DFT results

CeMg2Rh (#63) was studied in r2SCAN (remark: the magnetic order is undecided), where its net magnetic moment per formula unit equals 0.07 μB. P4O8 (#15) was studied in HSE06+D3, where its net magnetic moment per formula unit equals 0.00 μB. Within rev-vdW-DF2, Hf3Te2 (I4/mmm) is found to have a net magnetic moment per formula unit of 0.00 μB. Fe2BeSi (#129) was studied in r2SCAN, where its net magnetic moment per formula unit equals 1.8 μB.